compound  space group  functional  remark  result
Hf-Zr-Ga-Bi compound HfZrGa3Bi  Cmcm, No. 63  r²SCAN  -  volume of the conventional unit cell 476.6 Å³; number of formula units Z 4; volume per atom 19.86 Å³
Mo-Rh compound Mo2Rh  Fm-3m, No. 225  GGA-PBE  -  volume of the conventional unit cell 214.3 Å³; number of formula units Z 4
Cd6ZnS2Se5  R3m  LDA  -  volume of the conventional unit cell (hexagonal axes, 42 atoms) 1082 Å³; volume per atom 25.77 Å³
Ca-Zn compound CaZn  Pm-3m, No. 221  r²SCAN  -  volume of the conventional unit cell 48.73 Å³; number of formula units Z 1
Mg4CuO5 (magnesium copper oxide)  I4/mmm, No. 139  PET-OMat-S (machine-learned potential)  -  volume of the conventional unit cell (Z = 2) 192.7 Å³; volume per atom 9.633 Å³
hcp Cd  -  r²SCAN  -  volume of the conventional unit cell 43.92 Å³; number of atoms in the cell 2
Ca2PtRhSi2 (calcium platinum rhodium silicide)  P2_1/m, No. 11  MACE-MPA-0 (machine-learned potential)  doubtful: it relaxed to a cell whose proportions differ from the given one's by over 8%  volume of the conventional unit cell (12 atoms) 242.9 Å³
CoTa2O7 (cobalt tantalum oxide)  C2/m, No. 12  r2SCAN+U+rVV10  -  volume of the conventional unit cell (Z = 4) 501.2 Å³
VOF  Pmmn, No. 59  PBE+D3(BJ)  -  volume of the conventional unit cell 66.91 Å³; number of atoms in the cell 6
Ti2CuSi2  P4/mnc  r²SCAN  -  volume of the conventional unit cell (Z = 4) 283.4 Å³
Ga4O3(BO3)2  C2/m, No. 12  r²SCAN  -  volume of the conventional unit cell (60 atoms) 711.0 Å³
AgZn2AuO4 (silver zinc gold oxide)  C2/m, No. 12  HSE  -  volume of the conventional unit cell 216.3 Å³; number of atoms in the cell 16
ScCl3  R-3  r2SCAN+rVV10  -  volume of the conventional unit cell (hexagonal axes) 613.2 Å³; number of atoms in the cell 24
LaNiSi (lanthanum nickel silicide)  I4_1md, No. 109  r²SCAN  -  volume of the conventional unit cell (12 atoms) 244.8 Å³
AlSbO4  C2/m  HSE  -  volume of the conventional unit cell (24 atoms) 281.5 Å³
La2CuSi (lanthanum copper silicide)  Pmm2, No. 25  GGA-PBEsol  -  volume of the conventional unit cell (4 atoms) 91.05 Å³